r2SCAN meta-GGA gives Hf5Ge4 in Pnma an elastic constant (C44) of 94.7 GPa, an elastic constant (C55) of 77.2 GPa and an elastic constant (C66) of 57.0 GPa.